First-principles data

At the r2SCAN+D4 level, S [#152] shows a volume of the unit cell (3 atoms) of 76.05 Å³.
According to AM05, TiPtSi [#186] has a unit-cell volume (Z = 2) of 89.43 Å³.